DFT results

Calculations on tetragonal intermetallic WAl (I4_1/amd) with MACE-MPA-0 (machine-learned potential) yield a volume of the conventional unit cell of 239.8 Å³ and a number of atoms in the cell of 16.
Calculations on AuBiTe (C2/c) with PBEsol (remark: doubtful: it relaxed to a cell whose proportions differ from the given one's by over 8%) yield a volume of the unit cell of 650.3 Å³ and a number of atoms in the cell of 24.
With PBE, we obtain for Co3ZnN (Pm-3m) a unit cell volume (Z = 1) of 52.45 Å³ and a volume per atom of 10.49 Å³.
Calculations on hexagonal intermetallic TaRu3 (P6_3/mmc) with r2SCAN yield a volume of the unit cell (8 atoms) of 116.2 Å³ and a volume per atom of 14.53 Å³.